DFT results

DFT (PBEsol) gives wurtzite MgSe a mean electron effective mass of 0.19 m_e.
r2SCAN+rVV10 predicts that Cs2NbO3F [Amm2] has a volume of 18 Å³/atom.
DFT (PBE) predicts that orthorhombic PtCa$_2$O$_4$ [Pbam] has a formation energy of -2.0 eV/atom.
r2SCAN meta-GGA gives hexagonal FeNb$_2$C [P6$_3$/mmc] a density of 7.55 g/cm³, an energy above competing phases of 250 meV/atom, a cohesive energy of 6.48 eV/atom and a states at Fermi level of 0.55 per eV per atom.
r2SCANh gives orthorhombic TiThRa$_2$O$_6$ [Amm2] a net magnetic moment of 0.0 μB/atom.
r2SCAN meta-GGA predicts that tetragonal CrTi$_5$Sb$_2$ [P$\bar{4}$m2] has a volume of 17 Å³/atom.
SCC-DFTB (tight binding) gives cubic diamond (C) ((001) biaxial strain, ε = +0.8%) a hole mass (harmonic mean over directions) of 0.432 m_e, an energy relative to the unstrained cell of 2.859 meV/atom and a mean in-plane stress, positive in tension of 10.02 GPa. As measured, unstrained C (diamond, Fd-3m) has a hole mass of 0.75 m_e (300 K, density-of-states).
DFT (PBEsol) predicts that YPt2In [Fm-3m] has a formation energy of -0.9 eV/atom.